DFT results

Crystal  Symmetry  Theory  max. longitudinal piezo coefficient e [C/m2]  Maximum longitudinal piezoelectric strain coefficient [pC/N]  Largest shear piezoelectric strain coefficient [pC/N]  Absolute value of the hydrostatic piezoelectric modulus d$_{h}$ [pC/N]  Maximum longitudinal piezoelectric voltage coefficient [mV m/N]  max. coupling kt² [%]
kesterite Ag$_{2}$ZnSnTe$_{4}$  -  r²SCAN+rVV10 and r²SCAN  0.09  2.2  4.9  0.0  18.7  0.1
Sb$_{2}$TeSe$_{2}$  R3m, no. 160  r²SCAN+rVV10 and r²SCAN  1.35  36.6  70.5  13.9  90.8  4.6